formula & space group & functional & remark & result \\
\hline
Zr2Nb2C3As & R-3m & r²SCAN & - & cell volume (hexagonal axes) 656.6 Å³; number of atoms in the cell 48; volume per atom 13.68 Å³ \\
monoclinic ordered Ge0.25Si0.75O2 & C2/m & SevenNet-l3i5 (machine-learned potential) & - & cell volume 201.5 Å³; number of atoms in the cell 24 \\
Pt3Zn & I4/mmm & HSE & - & cell volume (8 atoms) 118.9 Å³; volume per atom 14.86 Å³ \\
hexagonal Li2Pd & P6/mmm & r²SCAN & - & cell volume 41.55 Å³; number of formula units Z 1 \\
galena (PbS) & Fm-3m & optB88-vdW & - & cell volume 218.9 Å³; number of atoms in the cell 8; volume per atom 27.36 Å³ \\
tetragonal Sn2PbSiO8 & I-4m2 & GGA-PBEsol & - & cell volume 292.5 Å³; number of atoms in the cell 24; volume per atom 12.19 Å³ \\
CaF2 & Fm-3m & MS2 & - & cell volume (12 atoms) 162.3 Å³; volume per atom 13.52 Å³ \\
orthorhombic ScNi2B2C & Cmcm & r²SCAN & - & cell volume 244.6 Å³; number of formula units Z 4 \\
cubic Mn & P4_132 & GGA-PBEsol & - & cell volume (20 atoms) 209.8 Å³ \\
RhHfO2(BO3) & P21/c & r²SCAN & - & cell volume (32 atoms) 316.5 Å³ \\
tetragonal CoCuAl & I4mm & GGA-PBEsol & - & cell volume (6 atoms) 69.19 Å³; volume per atom 11.53 Å³ \\
monoclinic Sc4CuO7 & C2/m & r²SCAN & - & cell volume (Z = 2) 263.6 Å³; volume per atom 10.98 Å³ \\
tetragonal TmMn2Ge2 & I4/mmm & r²SCAN & doubtful & cell volume (10 atoms) 184.8 Å³; volume per atom 18.48 Å³ \\
tetragonal La4Y7Mg7Cu2 & P4mm & r²SCAN & - & cell volume (Z = 1) 556.8 Å³ \\
monoclinic ZrTiSe4 & P2/m & r2SCAN+D4 & - & cell volume 145.3 Å³; number of formula units Z 1; volume per atom 24.21 Å³ \\
monoclinic NaK2Rb2F5 & C2/m & GGA-PBEsol & - & cell volume 375.1 Å³; number of formula units Z 2 \\
monoclinic AgTlTe2 & C2/m & r²SCAN & - & cell volume (8 atoms) 227.1 Å³ \\
tetragonal BaTiO2S & P4/mmm & RPBE & - & cell volume 84.69 Å³; number of formula units Z 1 \\
hexagonal Ti2Ga & P6_3/mmc & PET-OMat-S (machine-learned potential) & - & cell volume 97.20 Å³; number of atoms in the cell 6 \\
tetragonal SrCu2SbAs & P4/nmm & r²SCAN & - & cell volume (10 atoms) 205.5 Å³ \\
monoclinic ordered In0.75Ga0.25P0.25Sb0.75 & Pm & GGA-PBEsol & - & cell volume (8 atoms) 245.3 Å³; volume per atom 30.66 Å³ \\
cubic Mg6HfS8 & Fm-3m & r²SCAN & - & cell volume 1128 Å³; number of formula units Z 4 \\
tetragonal MgTiPd6 & P4/mmm & r²SCAN & - & cell volume (Z = 1) 119.8 Å³ \\
AuCu2VSe4 & P-42m & r2SCAN+SOC & - & cell volume 186.3 Å³; number of atoms in the cell 8 \\
BaZrO2Se & P4/mmm & GGA-PBEsol & - & cell volume (Z = 1) 96.30 Å³; volume per atom 19.26 Å³ \\
tetragonal SrRu2Ga2 & I4/mmm & MACE-MPA-0 (machine-learned potential) & - & cell volume (10 atoms) 202.7 Å³ \\
trigonal Hg6SSe2Te3 & P3m1 & PET-OMAD-S (machine-learned potential) & - & cell volume 373.1 Å³; number of formula units Z 1 \\
monoclinic RbPbH2 & C2 & N12-SX & - & cell volume (Z = 4) 485.8 Å³ \\
tetragonal Li4CdO3 & I-4m2 & r2SCAN+rVV10 & - & cell volume (Z = 2) 158.4 Å³ \\
tetragonal Sr2ZrTiO6 & P4mm & MACE-MPA-0 (machine-learned potential) & - & cell volume 137.7 Å³; number of formula units Z 1; volume per atom 13.77 Å³ \\
triclinic HfMoO5 & P-1 & r2SCAN+rVV10 & - & cell volume 839.3 Å³; number of atoms in the cell 70 \\
monoclinic Hf3TeSe2S3 & Cc & r2SCAN+rVV10 & - & cell volume (36 atoms) 924.5 Å³ \\